Computed values

1. La3Mg7Pd4 in C2/m: r2SCAN meta-GGA colour parameter L* 83, CIELAB a* (+ red, − green) 0.00, CIE b* 8, CIELAB chroma C* 8
2. Ca3Pt4Si4 in Immm: r2SCAN meta-GGA colour parameter L* 81, CIELAB a* (+ red, − green) -3, CIE b* 7, CIELAB chroma C* 8
3. Y3Ni4B4C3 in I4/mmm, #139: r2SCAN meta-GGA colour parameter L* 76, CIELAB a* (+ red, − green) 2, CIE b* -1, CIELAB chroma C* 2
4. Au5Sn7 in C2/m: r2SCAN meta-GGA colour parameter L* 91, CIELAB a* (+ red, − green) 0.00, CIE b* 1, CIELAB chroma C* 1
5. La2NF in R-3m, #166: r2SCAN meta-GGA colour parameter L* 82, CIELAB a* (+ red, − green) -9, CIE b* 49, CIELAB chroma C* 50
6. Hf2IrGa in P21/m, #11: r2SCAN meta-GGA colour parameter L* 76, CIELAB a* (+ red, − green) -2, CIE b* 4, CIELAB chroma C* 4
7. Pd4Cu2Ag in R-3m, #166: r2SCAN meta-GGA colour parameter L* 82, CIELAB a* (+ red, − green) 1, CIE b* 3, CIELAB chroma C* 3
8. NbCuZn in I4mm: r2SCAN meta-GGA colour parameter L* 72, CIELAB a* (+ red, − green) -1, CIE b* -9, CIELAB chroma C* 9
9. VPd6Pt2 in Fmmm, #69: r2SCAN meta-GGA colour parameter L* 89, CIELAB a* (+ red, − green) 1, CIE b* 2, CIELAB chroma C* 2
10. Pt2Zn in P2/m, #10: r2SCAN meta-GGA colour parameter L* 83, CIELAB a* (+ red, − green) 0.00, CIE b* 3, CIELAB chroma C* 3
11. ScPd6Au2 in P42/mnm: r2SCAN meta-GGA colour parameter L* 78, CIELAB a* (+ red, − green) 2, CIE b* 3, CIELAB chroma C* 3
12. MoNiPt in Imm2, #44: r2SCAN meta-GGA colour parameter L* 83, CIELAB a* (+ red, − green) 1, CIE b* -2, CIELAB chroma C* 2
13. Ti2PtGa in P4/mmm, #123: r2SCAN meta-GGA colour parameter L* 77, CIELAB a* (+ red, − green) 0.00, CIE b* 6, CIELAB chroma C* 6
14. Rh2AgSn in Fm-3m, #225: r2SCAN meta-GGA colour parameter L* 78, CIELAB a* (+ red, − green) 3, CIE b* 8, CIELAB chroma C* 9
15. Y2Cu4AgGa3 in P-4m2, #115: r2SCAN meta-GGA colour parameter L* 84, CIELAB a* (+ red, − green) 2, CIE b* 29, CIELAB chroma C* 29
16. BaMg4Au in Pmma: r2SCAN meta-GGA colour parameter L* 85, CIELAB a* (+ red, − green) 0.00, CIE b* 2, CIELAB chroma C* 2